Simulation summary

We ran r²SCAN on GdInPt$_4$ [F-43m] and found that its unit cell volume (24 atoms) is 439.9 Å³ and its volume per atom is 18.33 Å³.

When Mg$_3$O$_4$Zn [Cmmm] is calculated with GGA-PBEsol, the volume of the conventional unit cell is 154.4 Å³ and the number of formula units Z is 2.

We ran SevenNet-l3i5 (machine-learned potential) on Al$_3$N$_4$Sc [P-43m] and found that its unit cell volume is 92.42 Å³ and its number of atoms in the cell is 8.

We ran r²SCAN+rVV10 on AgRh$_2$Te$_4$ [C2/m] and found that its unit cell volume is 337.0 Å³ and its number of formula units Z is 2.

When Cl$_3$La$_2$ [I4/mmm] is calculated with r²SCAN+rVV10, the unit cell volume (10 atoms) is 244.2 Å³.

When RbSnF3 [P63mc] is calculated with r²SCAN, the unit cell volume is 279.3 Å³ and the number of atoms in the cell is 10.

When CoFe$_{12}$Mg$_5$O$_{24}$ [Imm2] is calculated with r²SCAN+U, the unit cell volume is 910.6 Å³ and the number of formula units Z is 2.

When As$_2$BePb [R3m] is calculated with revTPSS, the volume of the conventional unit cell (hexagonal axes) is 282.2 Å³ and the number of atoms in the cell is 12.

We ran r²SCAN on LuIr3Si7 [R-3c] and found that its volume of the conventional unit cell (hexagonal axes, 66 atoms) is 990.7 Å³.

When K$_2$O$_2$ [Cmce] is calculated with r²SCAN+rVV10, the conventional cell volume (16 atoms) is 294.7 Å³.

When Al$_2$BaO$_4$ [Ama2] is calculated with GGA-PBEsol, the volume of the unit cell is 411.9 Å³ and the number of formula units Z is 4.

We ran HISS+SOC on BaMnN3 [Cmcm] and found that its unit cell volume is 287.9 Å³, its number of formula units Z is 4 and its volume per atom is 14.40 Å³.